| compound | symmetry | method | result |
|---|---|---|---|
| CuCdO$_2$ | No. 123 | rev-vdW-DF2 | unit cell volume 46.77 Å³; number of atoms in the cell 4; volume per atom 11.69 Å³ |
| Fe5Pt | Cmmm | DFT-PBEsol | unit cell volume (Z = 2) 144.7 Å³ |
| AlBiS$_3$ | No. 161 | DFT-PBEsol | unit cell volume (hexagonal axes) 628.0 Å³; number of formula units Z 6 |
| Ta$_2$Mg$_9$Li$_4$O$_{16}$ | No. 166 | DFT-r2SCAN | unit cell volume (hexagonal axes) 914.2 Å³; number of atoms in the cell 93 |
| K$_2$Cs$_2$OAt$_2$ | No. 139 | SG4 | unit cell volume 586.3 Å³; number of atoms in the cell 14 |
| Cr5W2 | I4/mmm | vdW-DF2 | unit cell volume (Z = 2) 191.4 Å³ |
| WNbKO$_6$ | No. 46 | r2SCAN+rVV10 | unit cell volume 562.3 Å³; number of formula units Z 4 |
| Ni$_2$CuO$_4$ | No. 227 | DFT-r2SCAN | unit cell volume (56 atoms) 533.7 Å³ |
| ordered Ga$_{0.75}$Al$_{0.25}$N | No. 160 | PET-MAD-S 1.6 (machine-learned potential) | unit cell volume (hexagonal axes, 24 atoms) 267.3 Å³ |
| SnAl$_2$ZnAs$_4$ | No. 82 | HSE06+D3 | unit cell volume (16 atoms) 370.9 Å³ |
| ScFrS$_2$ | No. 194 | DFT-r2SCAN | unit cell volume 213.8 Å³; number of atoms in the cell 8 |
| Al$_2$Zn$_3$Ge$_3$As$_8$ | No. 217 | r2SCAN+rVV10 | unit cell volume (Z = 4) 1441 Å³ |